DFT results

formula; symmetry; functional; net magnetization [μ_B/atom]
trigonal TaTi24N26; P3m1; r²SCAN; 0.00